When Na3PoS2 [Ibam] is calculated with r²SCAN+rVV10, the zz component of the Po electric-field-gradient tensor in its principal axis system is -212 ×10²¹ V/m², the (V_xx − V_yy)/V_zz at the Po site is 0.46, the zz component of the S electric-field-gradient tensor in its principal axis system is 8.91 ×10²¹ V/m², the (V_xx − V_yy)/V_zz at the S site is 0.02, the magnitude of the S quadrupole coupling constant is 15.0 MHz and the highest nuclear quadrupole resonance frequency of sulfur is 7.48 MHz.
When CH6MnN10 [P2_1/c] is calculated with r²SCAN+rVV10, the incompressibility is 22 GPa.
We ran r²SCAN+rVV10 on C12H10O2PbS2 (102) [P2_1/c] (H-terminated, with 2 H beneath, from the bulk band edges) and found that its E_vac − E_CBM is 3.67 eV.
When Pd2SrS3 [P4_12_12] is calculated with DFT (r2SCAN), the mean Bader charge on strontium atoms is 1.60 e, the mean Bader charge on palladium atoms is 0.31 e and the mean Bader charge on sulfur atoms is -0.74 e.
We ran DFT (r2SCAN) on CoTh2 [C2/m] and found that its closest Th–Co contact distance is 2.66 Å.
When Mo2GeSi3 [P4/mmm] is calculated with DFT-LDA, the atomic volume is 13.4 A^3/atom.
When ScBa3Te2O9 [P-3m1] is calculated with DFT (r2SCAN), the resistivity × MFP, worst axis is 130 ×10⁻¹⁶ Ω m².
We ran r²SCAN+U on CoMgSr3O6 [C2/c] and found that its net magnetic moment μ is 0.09 μ_B/atom.
When ScCsGeS4 [P2_1/m] is calculated with r²SCAN+rVV10, the hull distance is 36 meV per atom, the atomization energy per atom is 4.42 eV atom⁻¹ and the mass per unit volume is 3.48 g/cm³.
When La2CoHfO6 [P21/c] is calculated with r²SCAN+U, the magnitude of the Co quadrupole coupling constant is 101 MHz, the highest nuclear quadrupole resonance frequency of cobalt is 21.2 MHz, the zz component of the Hf electric-field-gradient tensor in its principal axis system is 3.69 ×10²¹ V/m², the (V_xx − V_yy)/V_zz at the Hf site is 0.98, the magnitude of the Hf quadrupole coupling constant is 301 MHz and the highest nuclear quadrupole resonance frequency of hafnium is 57.8 MHz.
When tetragonal ZrO2(001) on top of cubic Mg3NF3(100) is calculated with r²SCAN+rVV10 with HSE06 band edges, the valence band offset (ZrO2 relative to Mg3NF3) is -2.65 eV and the conduction band offset (ZrO2 relative to Mg3NF3) is -2.44 eV.
We ran DFT (PBEsol) on CoNb [Pmma] and found that its density of electronic states g(E) within roughly 0.4 eV on either side of the Fermi level is 1.113 states/eV per atom and its highest Gamma-point phonon wavenumber of the calculated cell is 247.0 1/cm.